formula; symmetry; theory; result
MgHfZn; P4/nmm; HSE06; "cell volume V 117.6 Å³; number of atoms in the cell 6"
beryllium selenide; P63/mmc; GGA-PBEsol; "cell volume V 57.90 Å³; number of formula units Z 2"
HfTaAl2; Cmmm; GGA-PBEsol; "cell volume V 137.8 Å³; number of atoms in the cell 8"
Ag3CuIn2; Amm2; SevenNet-l3i5 (machine-learned potential); "cell volume V 222.7 Å³; number of formula units Z 2"